First-principles data

BiBr$_9$Cs$_3$Sb (No. 156)
functional: SevenNet-l3i5 (machine-learned potential)
unit-cell volume: 585.0 Å³
number of atoms in the cell: 14

Mn$_2$TlV (No. 225)
functional: DFT-r2SCAN
remark: doubtful
cell volume: 267.2 Å³
number of atoms in the cell: 16
volume per atom: 16.70 Å³

RbCe2Cl6 (C2/c)
functional: r2SCAN+U
unit cell volume (36 atoms): 1247 Å³
volume per atom: 34.63 Å³

EuS$_3$Zr (No. 62)
functional: DFT-r2SCAN
volume of the unit cell (Z = 4): 458.6 Å³

Au4In7Sn (P-43m)
functional: PW91
unit-cell volume (12 atoms): 301.0 Å³

Al2SbAs (P-4m2)
functional: DFT-r2SCAN
unit cell volume (4 atoms): 104.3 Å³

Rb2LiAl3H12 (R-3m)
functional: DFT-r2SCAN
volume of the conventional unit cell (hexagonal axes, 54 atoms): 621.5 Å³

Zr6Bi2P (P-62m)
functional: DFT-r2SCAN
cell volume V: 199.0 Å³
number of atoms in the cell: 9
volume per atom: 22.11 Å³

Rh$_5$V$_4$ (No. 139)
functional: DFT-r2SCAN
cell volume V (Z = 2): 243.8 Å³

GePdSiTi$_2$ (No. 26)
functional: DFT-PBEsol
unit-cell volume (10 atoms): 149.4 Å³
volume per atom: 14.94 Å³

cobalt blue (Al$_2$CoO$_4$)
functional: CHGNet 0.3.0 (machine-learned potential)
unit cell volume (Z = 8): 548.7 Å³
volume per atom: 9.798 Å³

L12 LuPd$_3$
functional: DFT-PBE
cell volume: 68.49 Å³
number of formula units Z: 1

As$_3$Sn$_4$ (No. 166)
functional: PBE+D3(BJ)
cell volume (hexagonal axes, 21 atoms): 531.3 Å³
volume per atom: 25.30 Å³

CoGeNiSi (No. 6)
functional: MACE-MPA-0 (machine-learned potential)
unit cell volume: 100.7 Å³
number of atoms in the cell: 8
volume per atom: 12.59 Å³

Fe$_2$O$_6$W (No. 136)
functional: DFT-PBE
unit cell volume: 194.2 Å³
number of atoms in the cell: 18

As$_4$CdGa$_4$Te (No. 160)
functional: r2SCAN+D3(BJ)-ATM
unit cell volume (hexagonal axes): 735.8 Å³
number of formula units Z: 3

Al$_2$OY$_6$ (No. 225)
functional: DFT-PBEsol
unit-cell volume (36 atoms): 844.6 Å³

C15 HfV$_2$ (No. 227)
functional: PET-OMat-S (machine-learned potential)
unit cell volume: 390.6 Å³
number of atoms in the cell: 24

ScAlCl6 (R3, No. 146)
functional: DFT (LDA)
unit cell volume (hexagonal axes, Z = 3): 525.9 Å³
volume per atom: 21.91 Å³

HfO$_8$V$_3$ (No. 6)
functional: SevenNet-l3i5 (machine-learned potential)
unit cell volume: 213.0 Å³
number of atoms in the cell: 12

FrGaS2 (C2/c)
functional: PET-MAD-S 1.6+D3(BJ) (machine-learned potential)
volume of the unit cell (Z = 4): 515.3 Å³

GaPd$_8$ (No. 139)
functional: GFN1-xTB (tight binding)
unit-cell volume (18 atoms): 277.3 Å³
volume per atom: 15.41 Å³

BeN$_2$Th (No. 166)
functional: r2SCAN+rVV10
volume of the conventional unit cell (hexagonal axes, 12 atoms): 196.2 Å³

SnSi3 (P3m1)
functional: PET-MAD-S 1.6 (machine-learned potential)
unit cell volume: 94.26 Å³
number of formula units Z: 1
volume per atom: 23.57 Å³